r²SCAN run on KSr7Ir4Ta4O24 [P-1], neutral O vacancy finished: net magnetic moment of the vacancy supercell relative to the pristine supercell = 1.11 Bohr magnetons
r²SCAN run on Ir2 Ni1 O6 [P321, No. 150], neutral vacant oxygen site (Va(O)) finished: net magnetic moment of the vacancy supercell relative to the pristine supercell = -1.58 Bohr magnetons
r2SCAN+rVV10 run on Ba4 K1 O5 [Immm, No. 71], neutral vacant oxygen site (Va(O)) finished: net magnetic moment of the vacancy supercell relative to the pristine supercell = -2.18 Bohr magnetons
r2SCAN+rVV10 run on Li3 S27 Sb17 [P1, No. 1], neutral vacant sulfur site (Va(S)) finished: net magnetic moment of the vacancy supercell relative to the pristine supercell = 0.00 Bohr magnetons
r²SCAN run on Al2 Ga1 Mn1 [I4/mmm, No. 139], neutral vacant manganese site (Va(Mn)) finished: net magnetic moment of the vacancy supercell relative to the pristine supercell = 3.56 Bohr magnetons